First-principles data

FeLa2B10 (space group Pbam)
functional: DFT (r2SCAN)
incompressibility: 183 GPa

LiNbO3-type lithium osmate (space group R3c)
functional: DFT (r2SCAN)
vibrational Helmholtz free energy at 50 K: 72 meV per atom
vibrational Helmholtz free energy at 100 K: 71 meV per atom
vibrational Helmholtz free energy at 200 K: 64 meV per atom
vibrational Helmholtz free energy at 298 K: 50 meV per atom
vibrational Helmholtz free energy at 600 K: -27 meV per atom
vibrational Helmholtz free energy at 1000 K: -184 meV per atom

GaZn2AgO4 (space group I-42m)
functional: DFT (r2SCAN)
remark: signs depend on the cell's orientation
electronic contribution to the Pockels coefficient r63: -11.2 pm/V
electronic contribution to the Pockels coefficient r41: -11.5 pm/V

Ca7AgV8O16 (space group C2)
functional: DFT (r2SCAN)
incompressibility: 153 GPa

SrYGa4 (space group I-4m2), Ba substituting for Sr, 1 in 5
functional: DFT (r2SCAN)
density of states N(E) averaged over approximately EF ± 0.4 eV: 0.522 states/eV per atom

CuCs5O2Se (space group P4/mmm)
functional: r2SCAN+rVV10
shear elastic modulus: 8.3 GPa
elastic modulus: 22.4 GPa
transverse contraction ratio: 0.34
theoretical density: 4.40 g/cm3
bulk modulus under hydrostatic loading: 23.2 GPa
universal anisotropic index: 0.99

Hg4SeTe3 (space group I-42m)
functional: PET-OMAD-S (machine-learned potential)
minimum optical phonon frequency ω_min at the Γ point (imaginary modes negative): 13.67 1/cm

SnLa3LiS7 (space group P63)
functional: DFT (r2SCAN)
Sn-site field-gradient asymmetry parameter: 0.00

MnSc2C2 (space group C2/m)
functional: DFT (r2SCAN)
remark: metallic, and in good metals electrons carry most of the heat
Pugh's ratio B/G: 1.41
speed of sound (longitudinal): 7.46 km/s
transverse sound velocity: 4.50 km/s
Debye velocity: 4.98 km/s
θ_Debye: 620 K
κ_min: 1.6 W m⁻¹ K⁻¹

MnCa5S6 (space group C2/m)
functional: DFT (r2SCAN)
√⟨u_a²⟩ of Ca at 298 K: 0.090 Å
√⟨u_b²⟩ of Ca at 298 K: 0.089 Å
u_rms of Ca along c at 298 K: 0.090 Å
√⟨u_a²⟩ of Mn at 298 K: 0.125 Å
√⟨u_b²⟩ of Mn at 298 K: 0.127 Å
u_rms of Mn along c at 298 K: 0.126 Å

α-lithium aluminum hydride
functional: DFT (r2SCAN)
stiffness matrix element C11: 27.4 GPa
stiffness matrix element C12: 3.2 GPa
stiffness matrix element C13: 10.6 GPa
stiffness matrix element C22: 30.5 GPa
stiffness matrix element C23: 11.4 GPa
stiffness matrix element C33: 29.5 GPa

Nb7Ir6 (space group R-3m)
functional: DFT (r2SCAN)
average QTAIM atomic volume of Nb: 14.6 Å^3
average QTAIM atomic volume of Ir: 18.7 Å^3

Pd2ScCd2 (space group C2/m)
functional: HSE12
remark: without LO-TO splitting
maximum zone-center phonon frequency (no LO-TO splitting): 217 1/cm

Fe2B2O5 (iron pyroborate) (space group P-1)
functional: r2SCAN+U
incompressibility: 130 GPa

ScNaRbCl5 (space group C2/c)
functional: r2SCAN+rVV10
me*: 3.40 m0

In5Pt2Ti4 (space group P2/m)
functional: DFT (r2SCAN)
atomic volume: 19.1 Å3/atom

CuErSrS3 (space group Cmcm)
functional: hybrid DFT (HSE06)
remark: 4f levels left out
calculated minimum direct band gap: 2.47 eV

IrRu2W (space group Ama2)
functional: DFT (r2SCAN)
CIE L*: 83
color coordinate a*: -1
CIE 1976 b* coordinate: -1
chroma (C*ab): 1

SrBaTeSe (space group R3m), temperature: 300 K
functional: r2SCAN+rVV10
frequency below which phonons contribute 50% of κL in 100 nm grains: 58 1/cm
frequency below which phonons contribute 90% of κL in 100 nm grains: 101 1/cm

Ni5P2 (space group Ibam)
functional: DFT (r2SCAN)
reflectance at 450 nm: 46 %
reflectance at 550 nm: 55 %
reflectance at 633 nm: 58 %
reflectance at 650 nm: 59 %

SnHfBaTe5 (space group Pmc21)
functional: DFT (r2SCAN)
atomic volume: 36.5 Å3/atom

Ni2Mo (space group P6/mmm), Fe_Ni defect, 1 of 24 replaced
functional: DFT (PBEsol)
density of states N(E) averaged over approximately EF ± 0.4 eV: 1.015 states/eV per atom
spin polarization P close to the Fermi level: -11.21 %
total magnetization of the cell: 3.979 μB
maximum local spin moment: 2.459 μB

Cd2As3I (space group C2/c)
functional: r2SCAN+rVV10
heat of formation: -0.29 eV/atom

Ba4B2ON4 (space group Cmce), positive charge carriers (holes)
functional: r2SCAN with spin–orbit coupling
peak relaxation-time-normalized power factor at 300 K: 14 ×10¹⁰ W/(m K² s)
peak relaxation-time-normalized power factor at 600 K: 22 ×10¹⁰ W/(m K² s)
peak relaxation-time-normalized power factor at 900 K: 25 ×10¹⁰ W/(m K² s)

C9H12CuN4O4 (space group P-1)
functional: r2SCAN+rVV10
density-of-states mass of conduction electrons: 20 m0
Nc at 300 K: 2.3e+21 cm⁻³
spacing of the two lowest conduction bands in the spin channel of the CBM: 0.96 eV
hole density-of-states effective mass: 17 m0
NV (300 K): 1.7e+21 cm⁻³
separation of the two highest valence bands in the VBM spin channel: 0.26 eV

KRbBr2 (space group R-3m)
functional: DFT (r2SCAN)
remark: without LO-TO splitting
maximum zone-center phonon frequency (no LO-TO splitting): 126 1/cm

Zn3Te2Se (space group Cc)
functional: hybrid DFT (HSE06)
calculated minimum direct band gap: 2.16 eV
calculated SOC-corrected band gap: 1.92 eV

WN (10-12)/TiSi2 (010) [Cmcm] interface, lattice match 2
functional: r2SCAN+rVV10
work of separation (WoS): 4.93 J m-2
shortest film–substrate distance: 2.47 Å
work function difference (WN minus TiSi2): -0.861 eV

Ba5Pd2Sb (space group I4/mcm)
functional: DFT (r2SCAN)
magnitude of e²qQ/h at the Sb site: 17.8 MHz
highest NQR transition frequency for Sb: 5.33 MHz

Ba3Pt4Zn2In2 (space group P-3m1)
functional: DFT (r2SCAN)
Fermi-level DOS projected onto Ba 5d orbitals (per eV per Ba atom): 0.33
Fermi-level DOS projected onto Pt 5d orbitals (per eV per Pt atom): 0.14
Fermi-level DOS projected onto Zn 3d orbitals (per eV per Zn atom): 0.006
Fermi-level DOS projected onto In 5s orbitals (per eV per In atom): 0.061
Fermi-level DOS projected onto In 5p orbitals (per eV per In atom): 0.50

Mn2As2O7 (manganese pyroarsenate) (space group C2/m), ↑↓↑↓ spin stacking of (100) planes
functional: hybrid DFT (HSE06)
maximum local spin moment: 4.602 μB

CoRe3 (space group P63/mmc)
functional: DFT (PBEsol)
atomic volume: 13.4 Å3/atom